Calculated properties

According to MACE-MPA-0 (machine-learned potential), monoclinic Zr4FeNiSb2 in Pm has a volume of the unit cell of 157.7 Å³, a number of formula units Z of 1 and a volume per atom of 19.71 Å³.
At the r2SCAN+rVV10 level, orthorhombic BaCu2SnSe4 in Ama2 shows a volume of the unit cell of 836.5 Å³ and a number of formula units Z of 4.
According to r2SCAN+rVV10, orthorhombic Nb2B3Cl in Cmcm has a volume of the unit cell of 296.9 Å³, a number of atoms in the cell of 24 and a volume per atom of 12.37 Å³.
At the GGA-PBEsol level, Hf2Si3C5 in I-4m2 shows a volume of the unit cell (20 atoms) of 246.7 Å³.
At the rev-vdW-DF2 level, orthorhombic Ba2Mg2SeS3 in Pmm2 shows a volume of the unit cell of 209.3 Å³ and a number of formula units Z of 1.
According to r²SCAN, V2MoCu in Fm-3m has a volume of the unit cell (Z = 4) of 215.5 Å³.
According to MS2, Pt in Fm-3m has a volume of the unit cell (4 atoms) of 59.73 Å³ and a volume per atom of 14.93 Å³.
According to r2SCAN+D3(BJ), cubic Se in Pm-3m has a volume of the unit cell of 21.82 Å³ and a number of atoms in the cell of 1.
At the r2SCAN+rVV10 level, Ce2N2Te in C2/m shows a volume of the unit cell (20 atoms) of 408.2 Å³.
At the Stillinger-Weber (force field) level, orthorhombic Zn4Se2TeS in Fmm2 shows a volume of the unit cell of 752.8 Å³ and a number of formula units Z of 4.
At the rigid-ion Morse (force field) level, orthorhombic SiZrO4 in Cmmm (remark: doubtful: it relaxed to a cell whose proportions differ from the given one's by over 8%) shows a volume of the unit cell (12 atoms) of 126.2 Å³ and a volume per atom of 10.52 Å³.
At the GGA-PBE level, monoclinic Mg3CdZn2O6 in Pm shows a volume of the unit cell of 155.8 Å³, a number of atoms in the cell of 12 and a volume per atom of 12.98 Å³.
According to HSE, Na2ZrGe2O7 in P-1 has a volume of the unit cell (12 atoms) of 162.1 Å³ and a volume per atom of 13.51 Å³.
According to r2SCAN+D4, monoclinic As2Te3 in P2_1/c has a volume of the unit cell of 627.6 Å³ and a number of formula units Z of 4.
At the r2SCAN+rVV10 level, triclinic TaSiICl7 in P1 shows a volume of the unit cell (20 atoms) of 553.4 Å³.
According to DFT-LDA, monoclinic BaCuB2O5 in C2 has a volume of the unit cell of 223.4 Å³ and a number of atoms in the cell of 18.
According to GGA-PBEsol, orthorhombic Al3GaSb2As2 in Cmm2 has a volume of the unit cell of 414.4 Å³ and a number of formula units Z of 2.
At the GGA-PBE level, TbSm2FeSi2 in Pnma shows a volume of the unit cell (24 atoms) of 543.8 Å³.
According to r²SCAN, monoclinic Na2CuGaF6 in C2/m has a volume of the unit cell (20 atoms) of 275.1 Å³.
At the r2SCAN+rVV10 level, rhombohedral Ge3Te4 in R-3m shows a volume of the unit cell (hexagonal axes, 21 atoms) of 572.2 Å³.
At the PET-OMat-S (machine-learned potential) level, cubic Nb4CuTe8 in F-43m shows a volume of the unit cell of 1386 Å³ and a number of atoms in the cell of 52.
According to r2SCAN+D3, Ba2CdTaO6 in Fm-3m has a volume of the unit cell (Z = 4) of 582.8 Å³.
According to LAK, tetragonal AgGaSe2 in P4_2/m has a volume of the unit cell of 267.3 Å³ and a number of formula units Z of 2.
According to r²SCAN, monoclinic Ga2AlInAs2Sb2 in C2/m has a volume of the unit cell (32 atoms) of 891.6 Å³ and a volume per atom of 27.86 Å³.